DFT results

PBE+D3(BJ) predicts that K2SrH2I2 (space group P4/mmm) (at 4 GPa) has a min. optical phonon freq. at Γ (imag. as negative) of -219.7 cm⁻¹.
PET-OMat-S (machine-learned potential) gives AlBNAs (space group R3m) an atomic volume of 13 Å3/atom.